## Ca3CoScO6 (R-3c, No. 167), element: Ca
a learned potential, harmonic, at constant volume, on a structure that the potential relaxed and DFT didn't results
harmonic heat capacity at 298 K by a learned potential: 211 J/(mol K)

## Cs3Ag4C16Cl7 (Pm)
a learned potential, harmonic, at constant volume, on a structure that the potential relaxed and DFT didn't results
harmonic heat capacity at 298 K by a learned potential: 474 J/(mol K)